- β-K$_{2}$CrO$_{4}$: revPBE+D3 unit cell volume (28 atoms) 483.8 Å³, volume per atom 17.28 Å³
- BaSbBiO6 [P312]: AM05 volume of the unit cell (Z = 1) 155.2 Å³
- Mg$_{2}$CdPI$_{2}$Cl [#123]: DFT-PBE conventional cell volume (7 atoms) 188.8 Å³, volume per atom 26.97 Å³
- WPt$_{4}$ [#87]: DFT-PBEsol unit cell volume 150.0 Å³, number of formula units Z 2
- CaAlBO$_{4}$ [#1]: DFT-r2SCAN cell volume (28 atoms) 302.4 Å³, volume per atom 10.80 Å³
- Cu$_{17}$Mg$_{7}$O$_{24}$ [#25]: DFT-r2SCAN unit cell volume (48 atoms) 478.6 Å³
- RbSn$_{3}$As$_{3}$ [#62]: DFT-HSE06 cell volume (28 atoms) 903.8 Å³, volume per atom 32.28 Å³
- ErCr6Pb6 [Cmmm]: DFT-PBE unit cell volume 556.4 Å³, number of atoms in the cell 26, volume per atom 21.40 Å³
- Bi3FeO7 [P21]: r2SCAN+U volume of the conventional unit cell 306.7 Å³, number of formula units Z 2
- CrV3Se6 [R3]: DFT-r2SCAN unit cell volume (hexagonal axes) 603.9 Å³, number of formula units Z 3
- Ba$_{2}$MgSe$_{2}$Cl$_{2}$ [#139]: BLYP volume of the conventional unit cell 460.0 Å³, number of formula units Z 2
- Au2ZnGeS2Se2 [Fmm2]: DFT-PBEsol volume of the unit cell 716.3 Å³, number of atoms in the cell 32
- Mg$_{4}$PCl$_{5}$ [#12]: r2SCAN+rVV10 unit cell volume 420.2 Å³, number of atoms in the cell 20
- V$_{3}$W$_{2}$Mo [#65]: DFT-r2SCAN volume of the unit cell (24 atoms) 348.7 Å³, volume per atom 14.53 Å³
- zinc-blende GaSb [F-43m]: DFT-PBEsol unit cell volume 228.6 Å³, number of atoms in the cell 8, volume per atom 28.58 Å³
- AlYO$_{3}$ [#156]: PET-OMAD-S (machine-learned potential) unit cell volume 59.28 Å³, number of formula units Z 1